With DFT-r2SCAN, we obtain for a neutral Pd-on-In antisite defect in In$_{2}$Au$_{4}$Pd (space group Cmmm) (calculated in a cell of 28 atoms) a mean radial displacement of the defect's first coordination shell (positive outward) of -0.029 Å and a maximum host-atom displacement Δr$_{max}$ of 0.099 Å.